First-principles data

* ε-Cu3Sn (Pmmn): r2SCAN+rVV10 mass per unit volume 9.29 g/cm3, signed distance to the hull of all other phases (positive above) 18 meV/atom, cohesive energy per atom 3.95 eV atom⁻¹, DOS at the Fermi level 0.26 per eV per atom; vs expt.: density 8.9 g/cm³ (orthorhombic Cu3Ti type)
* amorphous Sn50Al31In19 oxide: r2SCAN with HSE06's shift (remark: a learned potential made the glass) refractive index at a wavelength of 633 nm 1.971
* intermetallic CaIr3Sn7 (R-3c): r2SCAN ρλ along the worst axis 77.8 ×10⁻¹⁶ Ω m²
* RbCaCrCl6 (rubidium calcium chromium chloride) (P-31c): HSE06 calculated smallest valence-to-conduction band separation at the same k-point 4.33 eV
* Cs4UBr7 (cesium uranium bromide) (C2/m): r2SCAN+U b-axis hole mass mh,b 11 m_e
* Sc5Ga2Ge (scandium gallium germanide) (I4/mcm): r2SCAN logarithmic derivative of the magnetic moment with respect to volume 4.46, hydrostatic bulk modulus 77.6 GPa
* Pd2Si (P4/nmm): HSE06 calculated band-gap energy 0.00 eV; vs expt.: Pd2Si (P-62m): band gap 0 eV (a metal, no gap)
* ScCo4Sb2 (scandium cobalt antimonide) (P4_2/mnm): r2SCAN magnetic moment per atom 0.88 μB per atom
* Sc2Ti4Sn3N3 (C2/c): r2SCAN total DOS at the Fermi energy calculated with SOC 0.55 per eV per atom
* SmMo6S8 (samarium molybdenum sulfide) (R-3): r2SCAN elastic constant C15 2.5 GPa
* Be5Si2N6 (C2): MPB, on r2SCAN with the gap of HSE06 shortest anomalous-dispersion wavelength λ_min of a waveguide 474 nm
* chalcopyrite-type ZnSiP2: HSEsol mean atomic volume 18.7 Å³/atom
* Sr2VO(PO4)2 (Cc): r2SCAN+U magnetic moment on the vanadium atom 0.75 μ_B
* intermetallic Ti4Nb3Rh (Pmmm): r2SCAN mean atomic volume 16.6 Å³/atom
* Ti3GeO8 (P-4m2): G0W0+BSE lowest direct exciton binding energy 1.431 eV, energy of the first bright exciton 4.820 eV, real part of the complex refractive index at 589 nm with excitonic effects 1.731
* GdNiO2 (P4/mmm): HSE06 DOS near EF (about ±0.2 eV) 0.079 states/eV per atom, spin polarization P close to the Fermi level 79.30 %, largest local magnetic moment (spin contribution) 6.977 μ_B